crystal	symmetry	theory	plasma frequency [eV]	rms Fermi velocity [×10⁵ m/s]	resistivity times mean free path [×10⁻¹⁶ Ω m²]	lowest plasma frequency [eV]	highest plasma frequency [eV]	resistivity times mean free path along best axis [×10⁻¹⁶ Ω m²]
Ba2Pd3AuIn4	P-4m2	r²SCAN	3.95	5.31	18.1	3.30	4.24	15.2
RaLa2Mn2O7	I4/mmm	r²SCAN+U	2.22	5.64	58.6	0.29	2.71	39.4